r²SCAN predicts that SrBaSi₄ [#20] has a closest Si–Si contact distance of 2.40 Å, a distance between the nearest strontium and silicon atoms of 3.29 Å and a distance between the nearest barium and silicon atoms of 3.33 Å.
r2SCAN+rVV10 predicts that CrAgBaTe₃ [#11] has an energy separation to the next valence band of the same spin of 0.06 eV.
MGGAC predicts that Bi₉Cd₄Sr₉ [#55] (-1% biaxial strain in the (010) plane) has a DOS near EF (about ±0.4 eV) of 0.269 states/eV per atom.
r²SCAN predicts that RhPd2Pt3 [P4/mmm] has an E_form of 0.0 eV per atom.
r²SCAN gives Y₆Ge₂AsS₃ [#12] a perceptual lightness L* of 64, a color coordinate a* of 2, a CIE 1976 b* coordinate of 1 and a CIE 1976 a,b chroma of 2.
r²SCAN predicts that Cu₂AgPS₄ [#31] has an electric field gradient (EFG) Vzz at phosphorus nuclei of -0.30 ×10²¹ V/m² and an EFG asymmetry (P) of 0.56.
r2SCAN0 gives AlInPSb [#25] (-2% biaxial strain in the (001) plane) a calculated smallest direct gap of 1.707 eV.
r2SCAN+rVV10 gives Ca₃SbP [#63] a distance between the nearest calcium and phosphorus atoms of 2.78 Å and a distance between the nearest calcium and antimony atoms of 3.10 Å.
r²SCAN gives Zn₂NiMgLa [#44] an electric field gradient (EFG) Vzz at lanthanum nuclei of 4.41 ×10²¹ V/m², an EFG asymmetry (La) of 0.57, a size of the La NMR quadrupolar coupling CQ of 22.0 MHz, a max. NQR freq. (La) of 4.55 MHz, an electric field gradient (EFG) Vzz at magnesium nuclei of -0.82 ×10²¹ V/m² and an EFG asymmetry (Mg) of 0.09.
r²SCAN gives Sc4Co3Zn [P4/mmm] a plasma energy of 4.53 eV, a square root of the mean-square Fermi velocity of 4.79 ×10⁵ m/s, a product of electrical resistivity ρ and carrier mean free path λ of 12.8 ×10⁻¹⁶ Ω m², a smallest intraband plasma frequency of 4.51 eV, an ωp,max of 4.54 eV and a figure of merit ρλ along the optimal transport axis of 12.7 ×10⁻¹⁶ Ω m².
r²SCAN predicts that Zn₆Rh₅Mn [#71] has a net spin moment of 0.0 μ_B/atom.
HSE predicts that Mg₄CsSbAs₂ [#123] has a calculated E_gap of 1.6 eV.
r²SCAN gives BaLiBiTe3 [P21/m] a volumetric mass density of 5.797 g/cm^3, an average distance from each atom to its closest neighbor of 3.029 Å, an a-axis length of 9.483 Å, a length of lattice vector b of 4.588 Å, a length of lattice vector c of 10.03 Å and a cell angle beta (conventional cell) of 104.8 degrees.
r2SCAN + SOC predicts that Sr2Ca3P4 [P21/c] (remark: The undoped crystal's own electrons and holes change the coefficient by 10 μV/K or more up to 10¹⁹ per cm³ at 900 K, and the second set's often at heavier doping and lower temperature too. Those values hang on the gap, and on giving electrons and holes the same relaxation time. r2SCAN usually makes a gap too narrow. HSE06 gives these bands a gap of 1.53 eV) has an undoped Seebeck coefficient α at 600 K (scattering rate ∝ DOS) of 247 μV/K and an undoped Seebeck coefficient α at 900 K (scattering rate ∝ DOS) of -77 μV/K.
TM gives a sheet of HfTaS3Se [Pm] (1 layer) (remark: doubtful) a DOS near EF (about ±0.2 eV) of 0.385 states/eV per atom.
r²SCAN predicts that the (Nb_{Hf}–Hᵢ) defect complex in m-HfO₂ has a charge-state transition level (2+/+) referenced to the VBM of 2.93 eV, a charge-state transition level (+/0) referenced to the VBM of 2.59 eV, a charge-state transition level (0/−) referenced to the VBM of 3.60 eV and a charge-state transition level (−/2−) referenced to the VBM of 4.27 eV.
DD-RSH-CAM predicts that F vacancy in AgZnAlF6 [P-31c] has a charge-state transition level (+/−) referenced to the VBM of 6.27 eV and a charge-state transition level (+/−) under the CBM of 2.42 eV.
r²SCAN predicts that Zn₂SrBaGe₂ [#164] has an unscreened free-electron (Drude) plasma energy of 1.75 eV, a minimum principal-axis bare plasma energy ħω_p,min of 0.90 eV, a lowest plasmon frequency of 11.22 eV, a solar absorptivity of the opaque material of 56 %, a luminous transmittance of a 10 nm thick film of 29 % and a spectral extent of optical hyperbolicity of 0.00 eV.
r²SCAN predicts that Ru₃Y₂Si₅ [#72] has a ρλ along the worst axis of 126 ×10⁻¹⁶ Ω m².
r²SCAN predicts that Co₁₅Cr₂Sc₂ [#166] has a g(EF) of 0.88 per eV per atom.
r2SCAN+rVV10 predicts that K₂C₄O₂S₂·2H₂O [#14] has a bulk modulus K of 18 GPa.
r²SCAN predicts that GaIn₂Ca [#123] has a cell volume per atom of 24 Å3/atom.
r²SCAN gives SnGa₂Ir₂ [#164] an E_form of -0.3 eV per atom.
r²SCAN gives Ce₂CaP₃ [#164] (remark: the magnetic order is undecided) a maximum local magnetic moment of 0.55 μB, a magnetization of 0.08 T, an absolute spin polarisation at the Fermi level of 100 % and a FM stabilisation energy against the most favourable competing order of 0.0 meV per magnetic atom.